First-principles data

tetragonal RaLa2FeS5 (No. 140) was studied in r²SCAN, where its net magnetic moment equals 0.00 μB per formula unit. rhombohedral LiBiSe2 (No. 166) was studied in HSEsol, where its net magnetic moment equals 0.00 μB per formula unit. Gd3MgAu4 (Im-3m) was studied in r²SCAN+rVV10 (remark: the magnetic order is undecided), where its net magnetic moment equals 22.25 μB per formula unit. cubic Tl4Nb4O13 (No. 216) was studied in r²SCAN, where its net magnetic moment equals 2.00 μB per formula unit. orthorhombic Co5CuAl6 (No. 65) was studied in DFT-LDA, where its net magnetic moment equals 0.00 μB per formula unit. Within r²SCAN+rVV10, monoclinic Y5Al (No. 12) is found to have a net magnetic moment of 0.00 μB per formula unit. Hf6CoGa2 (P-62m) was studied in r²SCAN, where its net magnetic moment equals 0.33 μB per formula unit. Within r²SCAN, cubic Ca6In2O (No. 225) (remark: the magnetic order is undecided) is found to have a net magnetic moment of 1.76 μB per formula unit. zinc silicate-II was studied in HSEsol, where its net magnetic moment equals 0.00 μB per formula unit. orthorhombic CsPt3Tl (No. 63) was studied in r²SCAN, where its net magnetic moment equals 0.00 μB per formula unit. orthorhombic Mn3Co4Ni5 (No. 25) was studied in GGA-PBEsol (remark: another spin order may be lower), where its net magnetic moment equals 12.02 μB per formula unit. cubic LaAs3O6 (No. 212) was studied in HSE, where its net magnetic moment equals 0.00 μB per formula unit.